r2SCAN meta-GGA predicts that Ag4In3Sn (Pmm2) has a volume of 21.3 Å³/atom.
GGA-PBEsol gives trigonal La9Fe2Sn3 (P-3m1, no. 164) a volume of 28.7 Å³/atom.
GGA-PBEsol gives CdZnSnSe4 (I-4) a volume of 26.4 Å³/atom.
r2SCAN meta-GGA predicts that tetragonal NbAg4Zn5 (P4/mmm, no. 123) has a volume of 15.6 Å³/atom.
GGA-PBEsol gives monoclinic Pb4Cd2S3Se3 (C2/m, no. 12) a volume of 25.0 Å³/atom.
r2SCAN meta-GGA gives orthorhombic Ti2CuB2 (Cmmm, no. 65) a volume of 10.8 Å³/atom.
r2SCAN+rVV10 predicts that a randomly substituted solid solution of SnxNb1−xSe2 (x = 0.857) (P-3m1, no. 164) has a volume of 26.1 Å³/atom.
r2SCAN+rVV10 predicts that monoclinic CsTl3Se2 (C2/m, no. 12) has a volume of 34.8 Å³/atom.